Computed values

Sn0.25Pb0.75O (#129), randomly mixed alloy | r2SCAN+rVV10 | average nearest-neighbor distance d(Pb–O): 2.32 Å | average nearest-neighbor distance d(Sn–O): 2.19 Å
Co2MnGe0.25Sn0.75 (#225), randomly mixed alloy | r2SCAN | average nearest-neighbor distance d(Co–Ge): 2.48 Å | average nearest-neighbor distance d(Co–Sn): 2.57 Å
CuAl0.233Rh0.767O2 (R-3m), random alloy | r2SCAN | average nearest-neighbor distance d(Al–O): 1.92 Å | average nearest-neighbor distance d(Rh–O): 2.05 Å
LaCo0.25V0.75O3 (#14), randomly mixed alloy | r2SCAN+U | average nearest-neighbor distance d(V–O): 1.99 Å | average nearest-neighbor distance d(Co–O): 2.08 Å
La2Sn0.7Zr1.3O7 (#227), randomly mixed alloy | r2SCAN | average nearest-neighbor distance d(Sn–O): 2.08 Å | average nearest-neighbor distance d(Zr–O): 2.11 Å
Sb2S1.5Se1.5 (#62), randomly mixed alloy | r2SCAN+rVV10 | average nearest-neighbor distance d(Sb–S): 2.58 Å | average nearest-neighbor distance d(Sb–Se): 2.70 Å
CaPt2.5Zn2.5 (#191), randomly mixed alloy | r2SCAN | ⟨dNN(Zn–Zn)⟩: 2.67 Å | average nearest-neighbor distance d(Zn–Pt): 2.60 Å | ⟨dNN(Pt–Pt)⟩: 2.75 Å
Cu2ZnGe0.75Sn0.25S4 (I-42m), random alloy | r2SCAN | average nearest-neighbor distance d(Ge–S): 2.26 Å | average nearest-neighbor distance d(Sn–S): 2.42 Å
ZnTe0.062O0.938 (#186), randomly mixed alloy | r2SCAN | average nearest-neighbor distance d(Zn–O): 1.99 Å | average nearest-neighbor distance d(Zn–Te): 2.49 Å
Mn0.067Al0.933Sb (#216), randomly mixed alloy | r2SCAN+rVV10 | average nearest-neighbor distance d(Al–Sb): 2.67 Å | average nearest-neighbor distance d(Mn–Sb): 2.68 Å
Ti3Si0.25As0.75 (#86), randomly mixed alloy | r2SCAN | average nearest-neighbor distance d(Ti–Si): 2.60 Å | average nearest-neighbor distance d(Ti–As): 2.62 Å
In2Si1.8Ge0.2O7 (#12), randomly mixed alloy | r2SCAN | average nearest-neighbor distance d(Si–O): 1.63 Å | average nearest-neighbor distance d(Ge–O): 1.73 Å
V0.25Hf0.75B2 (P6/mmm), random alloy | r2SCAN | average nearest-neighbor distance d(V–B): 2.44 Å | average nearest-neighbor distance d(Hf–B): 2.48 Å
V0.75Nb0.25Al3 (#139), randomly mixed alloy | r2SCAN | average nearest-neighbor distance d(Nb–Al): 2.79 Å | average nearest-neighbor distance d(V–Al): 2.75 Å